{"compound": "Ac1 Ca2 O6 Sb1", "space_group": "Pc, #7", "method": "r2SCAN", "distance to the next valence band [eV]": 0.00}
{"compound": "Mg1 Ru4 V3", "space_group": "Im3̄m, #229", "method": "r2SCAN", "density [g/cm³]": 8.92, "energy above competing phases [meV/atom]": 54, "cohesive energy [eV/atom]": 5.41, "states at Fermi level [per eV per atom]": 0.59}
{"compound": "As1 Cd2 Cl2", "space_group": "P2₁/c, #14", "method": "r2SCAN+rVV10", "energy above hull [meV/atom]": 3, "cohesive energy [eV/atom]": 2.58, "density [g/cm³]": 4.83}
{"compound": "Ca1 In2 Pt4 Sn1", "space_group": "R3̄m, #166", "method": "PET-OMat-S (machine-learned potential)", "remark": "doubtful: it relaxed to a cell whose proportions differ from the given one's by over 8%", "bulk modulus [GPa]": 79}
{"compound": "Nb1 Ru1 Si1", "space_group": "I4mm, #107", "method": "PBEsol", "resistivity at 300 K [μΩ cm]": 41.4}
{"compound": "GaZrSe", "space_group": "P4/nmm", "method": "r2SCAN", "shear modulus [GPa]": 47.2, "Young's modulus [GPa]": 123, "Poisson ratio": 0.31, "density [g/cm³]": 6.85, "hydrostatic bulk modulus [GPa]": 105, "universal anisotropy index": 3.5}
{"compound": "O4 Pd1 Zn2", "space_group": "Imma, #74", "system": "CB electrons", "method": "r2SCAN + SOC", "remark": "The undoped crystal's own electrons and holes change the coefficient by 10 μV/K or more up to 10¹⁸ per cm³ at 300 K, up to 10¹⁹ at 600 K and up to 10²⁰ at 900 K, and the second set's often at heavier doping and lower temperature too. Those values hang on the gap, and on giving electrons and holes the same relaxation time. r2SCAN usually makes a gap too narrow. HSE06 gives these bands a gap of 1.53 eV", "Seebeck coefficient at 300 K (doping 1e+18 per cm³) [μV/K]": -416, "Seebeck coefficient at 300 K (doping 1e+19 per cm³) [μV/K]": -252, "Seebeck coefficient at 300 K (doping 1e+20 per cm³) [μV/K]": -148, "Seebeck coefficient at 300 K (doping 1e+21 per cm³) [μV/K]": -69}
{"compound": "Be2Mg2Se3Te", "space_group": "R3m", "method": "PBEsol", "remark": "doubtful", "mean electronic relative permittivity": 5.933, "long-wavelength refractive index (mean over directions)": 2.436}
{"compound": "Cu2 Ge3 Y2", "space_group": "Cmcm, #63", "method": "r2SCAN", "interband ε2 (0.5 eV)": 33, "interband ε2 (0.75 eV)": 30, "interband ε2 (1 eV)": 23, "interband ε2 (1.25 eV)": 19, "interband ε2 (1.5 eV)": 22, "interband ε2 (2 eV)": 19}
{"compound": "SmMnSbO", "space_group": "P4/nmm", "method": "Boltzmann equation in r2SCAN", "share of the lattice thermal conductivity that is tunnelling between modes at 300 K by the Boltzmann equation in r2SCAN [%]": 1.51, "mean width of the phonons, as a share of their frequency, in r2SCAN at 300 K [%]": 1.2}
{"compound": "As2 Ni4 Y1", "space_group": "P4₂/mnm, #136", "method": "r2SCAN", "field gradient Vzz (As) [×10²¹ V/m²]": 6.96, "field gradient's asymmetry (As)": 0.75, "quadrupole coupling size (As) [MHz]": 52.4, "highest NQR line (As) [MHz]": 28.6}
{"compound": "YSc2Al6", "space_group": "P6/mmm", "method": "r2SCAN", "permittivity at 633 nm (ε1)": 2.4, "permittivity at 633 nm (ε2)": 21}
{"compound": "BiCuPdS3", "space_group": "P212121", "method": "r2SCAN", "bulk over shear modulus": 2.66, "longitudinal sound speed [km/s]": 3.75, "transverse sound speed [km/s]": 1.88, "mean sound speed [km/s]": 2.11, "Debye temperature [K]": 230, "minimum lattice thermal conductivity [W/(m K)]": 0.56}
{"compound": "La4 S4 Te3", "space_group": "C2/m, #12", "method": "r2SCAN+rVV10", "electrons per atom (filled shells, La 5d)": 1.8, "electrons per atom (filled shells, La 4f)": 0.2, "band centre from the valence band top (filled shells, La 4f) [eV]": -1.18, "electrons per atom (filled shells, Te 5s)": 1.8, "band centre from the valence band top (filled shells, Te 5s) [eV]": -9.81, "electrons per atom (filled shells, Te 5p)": 4.4}
{"compound": "tantalum diselenide", "space_group": "Ama2, #40", "method": "r2SCAN+rVV10", "density [g/cm³]": 8.10, "energy above competing phases [meV/atom]": 12, "cohesive energy [eV/atom]": 5.51, "states at Fermi level [per eV per atom]": 0.24, "experiment": "TaSe2 (α): density 8.6 g/cm³"}
{"compound": "Mo₀.₇₅W₀.₂₅Te₂/HfSe₂ bilayer", "method": "r2SCAN+rVV10 with HSE06 band edges", "remark": "this method failed a lab check: barrier for holes", "hole barrier from the lower sheet into the upper [eV]": -0.797}
{"compound": "La1 Mg2 O6 Sb1", "space_group": "R3, #146", "method": "WC", "computed band gap [eV]": 3.08}
{"compound": "Al1 Ca2 Cu4 Zn3", "space_group": "P4̄m2, #115", "system": "Pb_Al center, 1 out of 4", "method": "r2SCAN+rVV10", "density of states within about 0.4 eV of the Fermi level [states/eV per atom]": 0.429}
{"compound": "Gd3AlC", "space_group": "Pm-3m", "system": "-2.4% biaxial strain in the (001) plane", "method": "HSEsol", "computed band gap [eV]": 0.00}
{"compound": "B13 C2 Li1", "space_group": "Imma, #74", "method": "r2SCAN", "energy above hull [meV/atom]": 0.0, "cohesive energy [eV/atom]": 6.28, "density [g/cm³]": 2.32}
{"compound": "Ge/Si₀.₅Ge₀.₄₃₇₅Sn₀.₀₆₂₅ interface, strained to Ge (001)", "method": "HSE06 + SOC", "electron barrier from the first layer into the second [eV]": -0.240, "hole barrier from the first layer into the second [eV]": 0.289, "computed first layer's gap [eV]": 0.716, "computed second layer's gap [eV]": 0.765}
{"compound": "Ir1 Mg1 O6 Ru1", "space_group": "P3̄1c, #163", "system": "absolute temperature 300 K", "method": "r2SCAN", "median free path (heat carriers) [nm]": 110, "median speed (heat carriers) [km/s]": 3.8, "median lifetime (heat carriers) [ps]": 25}
{"compound": "Hf6 In5 Zn1", "space_group": "Cmmm, #65", "method": "r2SCAN", "interband ε2 (3 eV)": 15, "interband ε2 (5 eV)": 11}
{"compound": "C₁₃H₂₂SSi₂", "space_group": "P1̄, #2", "method": "r2SCAN+rVV10", "elastic constant (C24) [GPa]": 0.8, "elastic constant (C25) [GPa]": 0.1, "elastic constant (C26) [GPa]": -1.1, "elastic constant (C34) [GPa]": 6.0, "elastic constant (C35) [GPa]": -1.9, "elastic constant (C36) [GPa]": 0.3}